DFT results

compound & space group & system & theory & volume [Å³ per atom] \\
\hline
Hf2ZrVN4 & Pmmm & at 6 GPa & MACE-MPA-0 (machine-learned potential) & 11 \\